Calculated properties

According to DFT-PBEsol, CuCsSe (space group P63/mmc, No. 194) has a ρ of 5.554 g/cm³, an average distance from each atom to its closest neighbor of 2.820 Å, a lattice parameter a of 4.171 Å, a c-axis length of 10.93 Å and an average Cs-site bond length (12 nearest neighbors) of 3.642 Å.
At the r2SCAN+U level, VMgSiO4 (space group Imma, No. 74) shows a ρ of 4.09 g/cm³ and a decomposition energy (negative if stable) of 29 meV/atom.
At the DFT-r2SCAN level, Ba8Sr7ZrO32 (space group P1, No. 1) shows a ρ of 5.08 g/cm³, a decomposition energy (negative if stable) of 100 meV/atom and an energy of cohesion of 4.72 eV per atom.
At the DFT-r2SCAN level, cubic perovskite SrSiO3 shows a ρ of 5.55 g/cm³, a decomposition energy (negative if stable) of 278 meV/atom and an energy of cohesion of 5.99 eV per atom. In the lab, SrSiO3 (hexagonal SrSiO3) shows a density of 3.65 g/cm³ (single crystal).
According to r2SCAN+rVV10, GaIn5Pt3Rb (space group R-3m, No. 166) has a ρ of 8.67 g/cm³, an energy of cohesion of 4.06 eV per atom and a N(EF) of 0.46 per eV per atom.
According to r2SCAN+D3(BJ), LiTeO3F (space group C2/m, No. 12) has a ρ of 3.961 g/cm³, an average distance from each atom to its closest neighbor of 1.826 Å, a lattice parameter a of 9.668 Å, a unit cell dimension b of 7.821 Å, a conventional-cell β of 91.79 deg and an avg. distance from Te to its 4 NNs of 1.817 Å.
According to a learned potential, amorphous Ge17Se83 has a mass density of 4.023 g/cm³, an atom density of 31.099 atoms/nm³ and an average CN of 2.343.
At the r2SCAN+U level, W6Co7NiTl3Na9O32 (space group Cm, No. 8) shows a ρ of 5.85 g/cm³ and a decomposition energy (negative if stable) of 48 meV/atom.
According to r2SCAN+rVV10, a-(TiO2)0.844(HfO2)0.115(Bi2O3)0.042 (remark: a learned potential made the glass) has a mass density of 5.11 g/cm³.
At the DFT-r2SCAN level, Cd3Sr3Si4O14 (space group Cm, No. 8) shows a ρ of 4.44 g/cm³, a decomposition energy (negative if stable) of 32 meV/atom and an energy of cohesion of 5.51 eV per atom.
At the DFT-PBEsol level, FeNi3GaGe3 (space group Pm) shows a ρ of 8.29 g/cm³, a decomposition energy (negative if stable) of 58 meV/atom and a N(EF) of 0.48 per eV per atom.
According to r2SCAN+rVV10, a-In18Ge28Se54 (remark: a learned potential made the glass) has a mass density of 5.13 g/cm³.
According to r2SCAN+rVV10, IrBi2Te5 (space group R-3m, No. 166) has a ρ of 8.61 g/cm³, a decomposition energy (negative if stable) of 70 meV/atom, an energy of cohesion of 3.38 eV per atom and a N(EF) of 0.23 per eV per atom.
At the r2SCAN+U level, NiRuTaO6 (space group Pmn21) shows a ρ of 7.38 g/cm³ and a decomposition energy (negative if stable) of 12 meV/atom.
At the DFT-r2SCAN level, LiTa3O8 (space group P21/c) shows a ρ of 8.20 g/cm³, a decomposition energy (negative if stable) of -11 meV/atom and an energy of cohesion of 7.06 eV per atom.
According to DFT-r2SCAN, Co4BaN2 (space group P-1, No. 2) has a ρ of 6.63 g/cm³, a decomposition energy (negative if stable) of 96 meV/atom, an energy of cohesion of 4.56 eV per atom and a N(EF) of 0.54 per eV per atom.
At the DFT-r2SCAN level, Pb3SnCo2 (space group Fmm2, No. 42) shows a ρ of 11.87 g/cm³, an average distance from each atom to its closest neighbor of 2.786 Å, a lattice parameter a of 5.616 Å, a unit cell dimension b of 9.162 Å, a c-axis length of 9.337 Å and an avg. distance from Sn to its 15 NNs of 3.247 Å.
At the DFT-r2SCAN level, Zn2CaO3 (space group Amm2, No. 38) shows a ρ of 4.84 g/cm³, a decomposition energy (negative if stable) of 19 meV/atom and an energy of cohesion of 4.40 eV per atom.
At the DFT-r2SCAN level, Sc2O2Te (space group P-3m1, No. 164) shows a ρ of 5.218 g/cm³, an average distance from each atom to its closest neighbor of 2.284 Å, a lattice parameter a of 3.660 Å, a c-axis length of 6.847 Å and an average Te-site bond length (18 nearest neighbors) of 3.340 Å.
According to DFT-r2SCAN, AlTb3 (space group P63/mmc, No. 194) has a ρ of 7.82 g/cm³ and a N(EF) of 0.93 per eV per atom.
According to DFT-r2SCAN, SnBiBa3O4 (space group P-1, No. 2) has a ρ of 6.42 g/cm³, a decomposition energy (negative if stable) of 48 meV/atom, an energy of cohesion of 4.80 eV per atom and a N(EF) of 0.05 per eV per atom.
According to r2SCAN+rVV10, AlZn2CuS4 (space group I-4, No. 82) has a ρ of 3.87 g/cm³, a decomposition energy (negative if stable) of 3 meV/atom and an energy of cohesion of 3.91 eV per atom.
At the r2SCAN+rVV10 level, ZrTi2Se2Te4 (space group P3m1, No. 156) shows a ρ of 5.676 g/cm³, an average distance from each atom to its closest neighbor of 2.766 Å, a lattice parameter a of 3.722 Å, a c-axis length of 20.85 Å and an average Zr-site bond length (6 nearest neighbors) of 2.876 Å.
At the r2SCAN+rVV10 level, a-(Al2O3)0.748(B2O3)0.121(CaO)0.131 (remark: a learned potential made the glass) shows a mass density of 3.010 g/cm³, a Young modulus of 126.374 GPa, an average cation coordination number of 4.510, an average bond length of 1.827 Å and a formation energy per atom (E_form) of -3.144 eV per atom.
According to DFT-r2SCAN, TiNiNa2O4 (space group P2/m, No. 10) has a ρ of 4.33 g/cm³, a decomposition energy (negative if stable) of 17 meV/atom and an energy of cohesion of 5.13 eV per atom. In the lab, TiNiNa2O4 (NaFeO2 type, R-3m) shows a density of 4.29 g/cm³ (X-ray density).
At the DFT-r2SCAN level, TlHI2 (space group I4/mcm) shows a ρ of 5.633 g/cm³, an average distance from each atom to its closest neighbor of 2.347 Å, a lattice parameter a of 8.076 Å, a c-axis length of 8.302 Å and a mean nearest-neighbour (NN) separation for iodine of 1.911 Å.
At the DFT-PBEsol level, YLa3 (space group Pm-3m, No. 221) shows a ρ of 6.257 g/cm³, an average distance from each atom to its closest neighbor of 3.620 Å, a lattice parameter a of 5.120 Å, an avg. distance from La to its 12 NNs of 3.620 Å and an avg. distance from Y to its 12 NNs of 3.620 Å.
According to DFT-r2SCAN, Nb9TaTi6Al6Li8O50 (space group P1, No. 1) has a ρ of 4.15 g/cm³, a decomposition energy (negative if stable) of 84 meV/atom and an energy of cohesion of 6.33 eV per atom.
At the r2SCAN+rVV10 level, ZnCd3Se4 (space group P-43m, No. 215) shows a ρ of 5.57 g/cm³, a decomposition energy (negative if stable) of 9 meV/atom and an energy of cohesion of 2.80 eV per atom.
According to r2SCAN+rVV10, a-(HfO2)0.742(Ta2O5)0.258 (remark: a learned potential made the glass) has a mass density of 8.658 g/cm³, a Young modulus of 127.392 GPa, an average cation coordination number of 6.115, an average bond length of 2.056 Å and a formation energy per atom (E_form) of -3.422 eV per atom.
At the DFT-PBEsol level, CrPb2O4 (space group I4/mmm, No. 139) shows a ρ of 9.597 g/cm³, an average distance from each atom to its closest neighbor of 2.103 Å, a lattice parameter a of 3.777 Å, a c-axis length of 12.86 Å and an average Pb-site bond length (9 nearest neighbors) of 2.666 Å.
At the optB86b-vdW level, MgCu2Te2 (space group R-3m, No. 166) shows a ρ of 6.12 g/cm³ and a decomposition energy (negative if stable) of 60 meV/atom.